{"formula": "Al3CuIn2O8", "sg": "Cm", "xc": "DFT-LDA", "net moment [μB/formula unit]": 0.00}